crystal, space group, case, method, remark, result
4H-SiC, P63mc, Ge on Si's site next to Ti on Si's site, HSE06 hybrid DFT, shallow levels aren't counted, highest stable q 0 e; lowest stable q -1 e
Sn4BiSb3, Pm-3m, -, r2SCAN+rVV10, -, N(EF) 0.45 per eV per atom
BaAsN, P-6m2, -, r2SCAN+rVV10, -, distance to the convex hull 27 meV per atom; cohesion energy 4.24 eV atom⁻¹; D_calc 4.82 g/cm3
ZrS2, R-3m, "sheet, 3 layers", HSE06+D3, -, cleaving energy 0.24 J/m2
NaSbO3, Cmcm, "+2% uniaxial strain along [010], other dimensions held", GGA-PBEsol, -, strain energy Es 3.955 meV per atom; applied uniaxial stress (σ > 0 for tension) 5.666 GPa
SrMg5In6, Cmmm, -, r2SCAN meta-GGA, -, dNN(Mg–In) 3.07 Å; shortest Mg–Mg distance 3.08 Å; dNN(Sr–In) 3.34 Å
Ca2LaAgSe4, P2/m, electron transport, r2SCAN+SOC, -, "S (600 K, doping 1e+18 cm⁻³) -576 uV/K; S (600 K, doping 1e+19 cm⁻³) -379 uV/K; S (600 K, doping 1e+20 cm⁻³) -188 uV/K; S (600 K, doping 1e+21 cm⁻³) -37 uV/K"
SrBi2O4 (100) with a CdZnTe2 (112) [zincblende (110)] overlayer, -, -, r2SCAN+rVV10 with HSE06 band edges, -, valence band lineup (CdZnTe2 measured from SrBi2O4) 1.37 eV; conduction band lineup (CdZnTe2 measured from SrBi2O4) -0.638 eV
MoCu8, I4/mmm, -, GFN1-xTB (tight binding), -, min. optical phonon freq. at Γ (imag. as negative) -37.86 cm-1
Li4CaB10O16(OH)4, Pnc2, -, r2SCAN meta-GGA, -, elastic tensor component C11 150 GPa; elastic tensor component C12 34.5 GPa; elastic tensor component C13 44.6 GPa; elastic tensor component C22 163 GPa; elastic tensor component C23 32.5 GPa; elastic tensor component C33 89.5 GPa
Na14Mn2O9, P-3, at 300 K, r2SCAN+U, -, frequency at 50% cumulative lattice thermal conductivity 59 cm-1; frequency at 90% cumulative lattice thermal conductivity 122 cm-1
Sr3Fe3Nb0.8Sb0.2Si2O14, P321, disordered solid solution, r2SCAN+U, -, average Nb–O nearest-neighbor distance 1.99 Å; average Sb–O nearest-neighbor distance 1.98 Å
AgHg2AlSe2S2, Cm, -, HISS, -, theoretical Eg (direct) 1.342 eV
Y4MgFe, C2/m, -, r2SCAN meta-GGA, -, N(EF) 0.96 per eV per atom
CaCu2GaSi, Imm2, -, r2SCAN meta-GGA, -, spectral position of the reflectivity minimum 630 nm; reflectivity at the dip 48 %
NbMnRuAl, F-43m, -, r2SCAN meta-GGA, -, theoretical band-gap energy 0.00 eV